DFT results

Formula	Space group	Theory	Result
ZrTiO4	P21/m	SevenNet-0 (machine-learned potential)	cell volume V 232.4 Å³; number of atoms in the cell 12
ordered Hg0.5Zn0.5S0.5Se0.5	#160	Stillinger-Weber (force field)	cell volume V (hexagonal axes) 285.2 Å³; number of atoms in the cell 12
Ba2 Ca4 Sr3	#12	r2SCAN meta-GGA	cell volume V (18 atoms) 940.7 Å³
Fe4 O5	#63	GGA-PBE	cell volume V 356.8 Å³; number of atoms in the cell 36
Ga2NSb	P3m1	GGA-PBEsol	cell volume V (Z = 2) 143.9 Å³
Ti3GeO8	I-42m	HSE06 hybrid DFT	cell volume V (Z = 2) 228.0 Å³; volume per atom 9.500 Å³
B6 Gd3 Si1 W1	#63	PBE+U	cell volume V 572.4 Å³; number of formula units Z 4; volume per atom 13.01 Å³
Ba1 Bi1 F6 Na1	#143	HSE06 hybrid DFT	cell volume V (9 atoms) 140.3 Å³; volume per atom 15.59 Å³
ordered Hg0.4Mg0.6S0.2Te0.4Se0.4	#6	MACE-MPA-0 (machine-learned potential)	cell volume V 614.7 Å³; number of atoms in the cell 20; volume per atom 30.73 Å³
Zr4CAs4	I4/mmm	SevenNet-0 (machine-learned potential)	cell volume V 484.9 Å³; number of atoms in the cell 18; volume per atom 26.94 Å³
NaNb3O8	Pmmn	r2SCAN meta-GGA	cell volume V 341.0 Å³; number of formula units Z 2; volume per atom 14.21 Å³
Ba1 Br6 Te1	#12	PET-MAD-S 1.6 (machine-learned potential)	cell volume V (Z = 2) 579.3 Å³
B2 Fe3 Mn1	#42	GGA-PBEsol	cell volume V (24 atoms) 206.2 Å³
ordered Hf0.25Zr0.5Ti0.25S2	#3	HSE06+D3	cell volume V (12 atoms) 265.9 Å³
Ir1 Mg3 O6	#14	r2SCAN meta-GGA	cell volume V 202.4 Å³; number of formula units Z 2
Au4 Cs3 Ga1	#59	r2SCAN meta-GGA	cell volume V (16 atoms) 604.5 Å³; volume per atom 37.78 Å³
ordered PbZr0.5Ti0.5O3	#160	PET-OMat-S (machine-learned potential)	cell volume V (hexagonal axes, 30 atoms) 416.4 Å³
Al12 Y4 Zn1	#229	r2SCAN meta-GGA	cell volume V 651.4 Å³; number of atoms in the cell 34
ReO3-type ScF3	-	r2SCAN meta-GGA	cell volume V (Z = 1) 65.48 Å³
La1 Pd1 Sn3	#107	r2SCAN meta-GGA	cell volume V 257.3 Å³; number of formula units Z 2; volume per atom 25.73 Å³
Cs1 I6 In2 Y1	#146	r²SCAN+rVV10	cell volume V (hexagonal axes) 1423 Å³; number of atoms in the cell 30
MnGaO2(OH)·H2O	#7	r²SCAN+U+rVV10	cell volume V (Z = 2) 173.9 Å³
O4 Pb1 Zr1	#88	r²SCANh	cell volume V 288.7 Å³; number of formula units Z 4; volume per atom 12.03 Å³
Cu2 Hg1 S1 Si1 Te3	#8	HSE06 hybrid DFT	cell volume V (16 atoms) 414.3 Å³